First-principles data

trigonal BaZnO2 [P3_121, trigonal] | r2SCAN | magnetic moment: 0.00 μB per formula unit
ThMnZnGe2 [P42/mmc] | r2SCAN | net magnetic moment: 0.00 μB per formula unit